DFT results

Task: estimate the r²SCAN+rVV10 shifted to the HSE06 gap result for Rb2ZnSbH [No. 11].
Answer: calculated onset above band gap 0.08 eV, onset of direct absorption at 10 per μm 2.41 eV, direct absorption at 589 nm 0.00 per μm and efficiency of an ideal solar cell 0.5 μm thick by direct absorption 15.7 %

Q: What does r²SCAN give for the copper magnesium indium sulfide CuMgIn4S8 [No. 160]?
A: The states at the Fermi level is 0.33 per eV per atom.

Task: estimate the r²SCAN result for intermetallic ScPd5Pt6 [No. 71].
Answer: calculated band gap with spin-orbit coupling 0.00 eV

Q: What does r²SCAN+U give for SrMnSi2O6 [No. 15] (T/K = 600)?
A: The lattice thermal conductivity (a) is 2.2 W/(m K), the lattice thermal conductivity (b) is 1.9 W/(m K) and the lattice thermal conductivity (c) is 3.5 W/(m K).

Task: estimate the r²SCAN+U result for the neutral V_O defect in Bi4W2TeO15 [No. 1].
Answer: change of the net moment by a vacancy 0.00 μB

Q: What does r²SCAN+rVV10 give for Cs3Sb2Br9 (caesium antimony bromide) [No. 164]?
A: The vibrational free energy (50 K) is 12 meV/atom, the vibrational free energy (100 K) is 0.0 meV/atom, the vibrational free energy (200 K) is -39 meV/atom, the vibrational free energy (298 K) is -89 meV/atom, the vibrational free energy (600 K) is -289 meV/atom and the vibrational free energy (1000 K) is -613 meV/atom.

Q: What does r²SCAN give for LaVAl2 [R-3m]?
A: The density is 4.80 g/cm³, the energy above competing phases is 82 meV/atom, the cohesive energy is 4.31 eV/atom and the states at Fermi level is 0.61 per eV per atom.

Task: estimate the r²SCAN result for the (112) surface of U4Al7Si5 [I4/mmm] (ending in U4Al7Si5 over U4Al7Si5).
Answer: work function 3.83 eV